First-principles data

compound; symmetry; case; functional; result
Na3InBr4; P2/c; -; r2SCAN+rVV10; "field gradient Vzz (In) 1.03 ×10²¹ V/m²; field gradient's asymmetry (In) 0.23; quadrupole coupling size (In) 19.2 MHz; highest NQR line (In) 3.19 MHz"
Ba2Bi2Sn; Immm, #71; -; r2SCAN+rVV10; bulk modulus 36 GPa
Ga3Ti5; I4/mcm, #140; -; r2SCAN; "elastic constant (C11) 248 GPa; elastic constant (C12) 63.0 GPa; elastic constant (C13) 73.5 GPa; elastic constant (C33) 200 GPa; elastic constant (C44) 61.2 GPa; elastic constant (C66) 95.2 GPa"
Ge2Nb; P6222, #180; (10-11) slab; r2SCAN; work function 4.56 eV